DFT results

NbP2 (C2/m)
functional: GGA-PBEsol
cell volume (Z = 4): 187.2 Å³
volume per atom: 15.60 Å³

Sc4Ni2Sn5 intermetallic (P2/m)
functional: r²SCAN
unit-cell volume: 226.1 Å³
number of formula units Z: 1
volume per atom: 20.55 Å³

titanium vanadium silicide Ti3VSi8 (Amm2)
functional: PET-OMat-S (machine-learned potential)
volume of the unit cell: 337.2 Å³
number of atoms in the cell: 24
volume per atom: 14.05 Å³

Ca2PtAu intermetallic (P4/mmm)
functional: GGA-PBEsol
unit cell volume (Z = 1): 86.11 Å³

Mg2Ti3Ag intermetallic (P4/mmm)
functional: r2SCAN+D3(BJ)-ATM
remark: doubtful
conventional cell volume (Z = 1): 110.5 Å³

pyrite-type CdO2
functional: HSE06
unit cell volume (Z = 4): 150.5 Å³

InSnBi (F-43m)
functional: PET-OMat-S (machine-learned potential)
volume of the unit cell (Z = 4): 419.9 Å³

PaO (Fm-3m)
functional: r²SCAN
unit cell volume (8 atoms): 119.1 Å³
volume per atom: 14.89 Å³

titanium sulfide Ti7S6 (P63/mmc)
functional: r2SCAN+D4
volume of the unit cell (26 atoms): 422.5 Å³

vanadium molybdenum germanide V3MoGe8 (Immm)
functional: r²SCAN
volume of the conventional unit cell: 350.9 Å³
number of formula units Z: 2
volume per atom: 14.62 Å³

yttrium scandium silver sulfide YScAg2S4 (Cmm2)
functional: HSE12s
unit cell volume: 329.7 Å³
number of formula units Z: 2

NbNi intermetallic (P4/nmm)
functional: MS-B86bl
unit cell volume (4 atoms): 57.21 Å³

Rb7Al6Si6 (Fmmm)
functional: r2SCAN+rVV10
volume of the unit cell (Z = 4): 3020 Å³
volume per atom: 39.74 Å³

C9H9ClO3 (P21)
functional: r2SCAN+rVV10
cell volume: 430.3 Å³
number of atoms in the cell: 44

Mg2Hg2Se3Te (P3m1)
functional: HSE06
unit cell volume (8 atoms): 236.7 Å³

TiRuPtSn intermetallic (Imm2)
functional: SG4
volume of the unit cell (Z = 2): 124.9 Å³
volume per atom: 15.61 Å³

Rb2IrClBr5 (I4mm)
functional: r²SCAN
volume of the unit cell (Z = 2): 559.1 Å³

NaMgSCl7 (R3)
functional: r²SCAN
unit cell volume (hexagonal axes): 1007 Å³
number of formula units Z: 3

Y2CuAl3 intermetallic (P63/mmc)
functional: GGA-PBEsol
volume of the conventional unit cell (Z = 2): 225.7 Å³

lanthanum tantalum niobium nitride LaTa2NbN6 (P21/c)
functional: r²SCAN
unit cell volume (Z = 8): 1046 Å³

cubic perovskite CsMgF3
functional: GGA-PBEsol
unit cell volume (Z = 1): 73.09 Å³

Ba2AgO2Cl (R-3m)
functional: r2SCAN+rVV10
unit cell volume (hexagonal axes, 18 atoms): 460.1 Å³

Pb4SSeTe2 (Pmm2)
functional: r²SCAN
conventional cell volume: 252.3 Å³
number of formula units Z: 1

Ag2CdSiTe4 (I-42m)
functional: PET-OMAD-S (machine-learned potential)
unit cell volume (16 atoms): 491.7 Å³
volume per atom: 30.73 Å³